Simulation summary

[r²SCAN+rVV10] Bi7Pd2Ba3 (Cmmm): formation energy from the elements = -0.7 eV/atom
[PBEsol + spin-orbit coupling] Pt2MgCa2 (Immm): plasma energy ħω_p = 4.5 eV, r.m.s. band velocity at the Fermi level = 0.61 ×10⁶ m/s, Fermi-level density of states g(E_F) summed over spin = 0.46 per eV per atom, electron–phonon coupling constant λ = 0.22, transport electron-phonon coupling constant = 0.21, median phonon energy weighted by α_tr²F(ω)/ω = 12 meV
[hybrid DFT (HSE06)] V3OF11 (P21): maximum absolute local magnetic moment on V (atomic-sphere integration) = 0.75 Bohr magnetons
[DFT (r2SCAN)] BaF3 (R-3m): magnetization M = 0.0 μB/atom
[r²SCAN+rVV10] ZnKSbS3 (P21/m): atomic volume = 26 Å³/atom
[DFT (r2SCAN)] Ag5MgSr12 (Immm): J_s = 0.017 T, electron spin polarisation at ε_F = 5 %
[DFT (r2SCAN)] MoNb3W4 (Cm), under biaxial strain of +1.5% in the (001) plane: distance from W to its farthest first-shell neighbor = 2.827 Å, lattice strain Δd/d_0 of the (001) planes = -1.406 %
[hybrid DFT (HSE06)] corundum (aluminum(III) oxide), interstitial copper atom paired with carbon incorporated on the oxygen sublattice (remark: C_O–Cu_i(+7) may not be converged; the host may rearrange around C_O–Cu_i(+7); a level of C_O–Cu_i may be missing): metastable E(7+/6+) - E_VBM = 1.17 eV, metastable E_CBM - E(7+/6+) = 6.93 eV
[DFT (r2SCAN)] silver copper selenide (AgCuSe) (C2/m): number of electrons in occupied 4d states per Ag atom = 9.9, centroid of the occupied Ag 4d PDOS (E_F = 0) = -4.12 eV, number of electrons in occupied 3d states per Cu atom = 9.7, centroid of the occupied Cu 3d PDOS (E_F = 0) = -2.52 eV, number of electrons in occupied 4p states per Se atom = 4.8, centroid of the occupied Se 4p PDOS (E_F = 0) = -3.30 eV
[DFT (r2SCAN)] TiCrCuS4 (Pnma): average atomic basin volume of copper from Bader analysis = 12.5 Å³, average atomic basin volume of chromium from Bader analysis = 9.6 Å³, average atomic basin volume of titanium from Bader analysis = 9.2 Å³, average atomic basin volume of sulfur from Bader analysis = 22.5 Å³
[DFT (r2SCAN)] Pd8GeBi2 (Immm): Fermi-level DOS including spin-orbit effects = 0.42 per eV per atom
[r²SCAN+rVV10] F-43m InSb(110) on a P-4m2 HgCdTe2(112) [zincblende (110)] substrate, lattice match 3: interfacial separation energy per unit area = 0.87 J/m^2, minimum distance across the interface = 2.72 Å, potential energy step across the interfacial dipole layer = -0.19 eV